Q: What does HSE06 give for Hf on In's site next to W on In's site in bixbyite In2O3 (space group Ia-3) (remark: shallow levels aren't counted)?
A: The most negative thermodynamically stable charge state is 3 e.